Calculated properties

Calculations on IrO₄Tl₄ (space group C2/m) with MACE-MPA-0 (machine-learned potential) (remark: doubtful: it relaxed to a cell whose proportions differ from the given one's by over 8%) yield a unit cell volume of 417.6 Å³, a number of atoms in the cell of 18 and a volume per atom of 23.20 Å³.
Calculations on S₃W (space group P4/ncc) with HSE06 hybrid DFT (remark: doubtful: it relaxed to a cell whose proportions differ from the given one's by over 8%) yield a volume of the conventional unit cell (16 atoms) of 429.5 Å³.
With PET-OMat-S (machine-learned potential), we obtain for Ca₂KRbSb₂ (space group P4mm) a unit-cell volume of 243.9 Å³ and a number of atoms in the cell of 6.
With DFT-LDA, we obtain for Cs₂O₈PbS₂ (space group R3̄m) a unit cell volume (hexagonal axes) of 611.2 Å³ and a number of formula units Z of 3.
With r2SCAN meta-GGA, we obtain for Hf₃IrN (space group Cmcm) a cell volume V (Z = 4) of 326.2 Å³.
Calculations on Mo₄Nb₃Ta (space group Pmmm) with HSE12s yield a unit cell volume (8 atoms) of 131.4 Å³.
Calculations on Ru (space group Fm-3m) with DFT (PBE) yield a unit cell volume of 55.24 Å³, a number of atoms in the cell of 4 and a volume per atom of 13.81 Å³.
Calculations on CaO₄Ru (space group Cmcm) with r2SCAN meta-GGA yield a cell volume (Z = 4) of 307.7 Å³.
With DFT (PBEsol), we obtain for Cu2Sb-type AlGeMn a unit-cell volume of 86.25 Å³ and a number of atoms in the cell of 6.
With r²SCAN+D3(BJ), we obtain for GeSe₄Sn (space group P3̄m1) a cell volume (6 atoms) of 147.4 Å³.
With PBE+D3(BJ), we obtain for HfS₄Ti (space group P3̄m1) a unit cell volume of 119.1 Å³ and a number of formula units Z of 1.
Calculations on Mo6LiS8 (space group R-3) with DFT (PBE) yield a volume of the unit cell (hexagonal axes, Z = 3) of 826.2 Å³.
Calculations on CNTiZr (space group P4/mmm) with MACE-MPA-0 (machine-learned potential) yield a unit cell volume (Z = 1) of 45.35 Å³.
Calculations on CClLa (space group C2/m) with r²SCAN+D4 yield a cell volume of 280.9 Å³ and a number of formula units Z of 4.
Calculations on Pb2HfTiO6 (space group Imm2) with SevenNet-0 (machine-learned potential) yield a cell volume (20 atoms) of 273.9 Å³.
With HSE06 hybrid DFT, we obtain for GaMgSScSe₂Te (space group P1) a cell volume of 199.3 Å³ and a number of formula units Z of 1.
With HSE06 hybrid DFT, we obtain for AlSb a unit-cell volume of 234.8 Å³ and a number of atoms in the cell of 8.
Calculations on Bi₅Rh₂ (space group C2/c) with r²SCAN+rVV10 yield a cell volume V (Z = 4) of 689.6 Å³.
With r2SCAN meta-GGA, we obtain for GdN₂Nb (space group R3̄m) a cell volume (hexagonal axes) of 150.2 Å³, a number of formula units Z of 3 and a volume per atom of 12.52 Å³.
With r2SCAN meta-GGA, we obtain for B₄Fe₂Mn (space group Immm) a unit cell volume (Z = 2) of 111.0 Å³.
With SevenNet-0 (machine-learned potential), we obtain for Ba₄Bi₂MgN₂Sr (space group Cmmm) a unit cell volume of 635.3 Å³ and a number of atoms in the cell of 20.
Calculations on Ag₂Al₃CuY₃ (space group P6̄2m) with r2SCAN meta-GGA yield a volume of the unit cell (9 atoms) of 184.7 Å³.
Calculations on MoNb (space group Pm3̄m) with DFT (PBE) yield a cell volume V of 33.61 Å³, a number of atoms in the cell of 2 and a volume per atom of 16.81 Å³.
With r2SCAN meta-GGA, we obtain for Ag2ZnSnS4 (space group I-42m) a unit cell volume (Z = 2) of 366.1 Å³.
Calculations on InNaS₂ (space group P3m1) with r2SCAN meta-GGA yield a unit cell volume of 92.79 Å³ and a number of formula units Z of 1.
Calculations on ScCoB4 (space group Cmmm) with r2SCAN meta-GGA yield a volume of the unit cell of 205.4 Å³ and a number of atoms in the cell of 24.
With r2SCAN meta-GGA, we obtain for MoNi₃Pt₂ (space group C2/m) a conventional cell volume of 309.4 Å³ and a number of formula units Z of 4.
With rigid-ion Morse (force field), we obtain for rutile O₂Sn a cell volume (Z = 2) of 71.80 Å³ and a volume per atom of 11.97 Å³.
With PET-OMAD-S (machine-learned potential), we obtain for Al₂InP₃ (space group P3m1) a volume of the unit cell (Z = 1) of 132.1 Å³.
Calculations on CuMg₂Sc₂ (space group I4/mmm) with r2SCAN meta-GGA yield a cell volume of 206.6 Å³ and a number of formula units Z of 2.
With mBEEF, we obtain for AgGaTe2 (space group P-4m2) a cell volume V of 122.3 Å³ and a number of formula units Z of 1.
With MACE-MPA-0 (machine-learned potential), we obtain for Nb₇Ru (space group Im3̄m) a cell volume V (16 atoms) of 279.7 Å³.